{"formula": "Lu", "sg": "P63/mmc, No. 194", "experimental value": "band gap = 0 eV (a metal, no gap)", "xc": "HSE", "theoretical electronic band gap [eV]": 0.00}
{"formula": "ZnS", "sg": "P63mc", "case": "at 10 GPa", "experimental value": "ZnS (β, F-43m) at ambient pressure: band gap = 3.6 eV (0 K)", "xc": "DFT-LDA", "theoretical electronic band gap [eV]": 2.33}
{"formula": "intermetallic LaCo", "sg": "P63/mmc, No. 194", "xc": "PBEsol+SOC", "theoretical electronic band gap [eV]": 0.00}
{"formula": "AlTa2O6 (aluminum tantalum oxide)", "sg": "Cmmm, No. 65", "xc": "r²SCAN", "theoretical electronic band gap [eV]": 0.42}
{"formula": "W2O3(PO4)2", "sg": "Pnnm", "xc": "HSE", "theoretical electronic band gap [eV]": 3.87}
{"formula": "Cd6S2SeTe3", "sg": "P3m1, No. 156", "xc": "GW (G₀W₀@HSE06)", "theoretical electronic band gap [eV]": 1.25}
{"formula": "SnBa2OS3", "sg": "Immm, No. 71", "xc": "HSE", "theoretical electronic band gap [eV]": 1.63}
{"formula": "Co2CdGe2 (cobalt cadmium germanide)", "sg": "P-3m1, No. 164", "xc": "HISS", "theoretical electronic band gap [eV]": 0.00}
{"formula": "GdScB2O6", "sg": "R-3, No. 148", "xc": "HSE", "theoretical electronic band gap [eV]": 6.43}
{"formula": "C5H14N2O7Se2V", "sg": "P21, No. 4", "xc": "HSE", "theoretical electronic band gap [eV]": 4.03}
{"formula": "intermetallic Ti2Mg", "sg": "I4/mmm, No. 139", "xc": "MS0", "theoretical electronic band gap [eV]": 0.00}
{"formula": "CsTlPbF6 (cesium thallium lead fluoride)", "sg": "P312, No. 149", "xc": "HSE", "theoretical electronic band gap [eV]": 4.66}